Simulation summary

We ran r²SCAN+D3(BJ) on BeTe in Fm-3m and found that its volume of the unit cell is 150.7 Å³ and its number of atoms in the cell is 8.

When TiN in I4/mmm is calculated with GGA-PBEsol, the volume of the unit cell is 37.20 Å³, the number of atoms in the cell is 4 and the volume per atom is 9.301 Å³.